rhombohedral As$_2$Te$_3$, scheme: MBD, parts: layers / HSE06+TS / exfoliation energy in HSE06+TS: 17.2 meV/Å²